First-principles data

BaMgO2 (space group No. 152)
functional: r2SCAN
cell volume V: 203.5 Å³
number of formula units Z: 3

Pd2Pt4Ge3 (space group No. 38)
functional: PBE
unit cell volume (Z = 2): 283.6 Å³
volume per atom: 15.75 Å³

D019 lanthanum trialuminide
functional: PET-MAD-S 1.6 (machine-learned potential)
conventional cell volume (8 atoms): 179.9 Å³
volume per atom: 22.48 Å³

BiTaO4 (bismuth tantalate) (space group No. 88)
functional: PBE
unit cell volume: 334.4 Å³
number of atoms in the cell: 24